Computed values

According to r2SCAN+SOC, ZnGa2Te3Se (space group P1) has an intrinsic thermopower at 600 K with a scattering rate proportional to the density of states of -832 μV K⁻¹ and an intrinsic thermopower at 900 K with a scattering rate proportional to the density of states of -573 μV K⁻¹.
According to RPA+ on r2SCAN's orbitals, Mg migration by the interstitial mechanism in InP (zinc-blende, charge +2) has an Em (3D) of 1.00 eV.